First-principles data

At the r²SCAN+U level, A-site-ordered perovskite Fe₄Cu₃LaO₁₂ (T = 600 K) shows a κ_lat without phonon-isotope scattering of 6.4 W/m·K, a C_V/V of 3.77 MJ/(m³ K), a mode-heat-capacity-weighted average anharmonic linewidth as a percentage of frequency of 2.9 and a 3rd-order/2nd-order force ratio in percent for thermal displacements with classical statistics of 20.

At the r2SCAN level, Mg3P2 (Ia-3) (at 600 K) shows a κ_lat without phonon-isotope scattering of 3.6 W/m·K, a C_V/V of 1.85 MJ/(m³ K), a mode-heat-capacity-weighted average anharmonic linewidth as a percentage of frequency of 2.5 and a 3rd-order/2nd-order force ratio in percent for thermal displacements with classical statistics of 27.

At the r2SCAN level, CoZr6Cl15 (Im-3m) (at 300 K) shows a κ_lat without phonon-isotope scattering of 1.7 W/m·K, a C_V/V of 1.56 MJ/(m³ K), a mode-heat-capacity-weighted average anharmonic linewidth as a percentage of frequency of 2.2 and a 3rd-order/2nd-order force ratio in percent for thermal displacements with classical statistics of 18.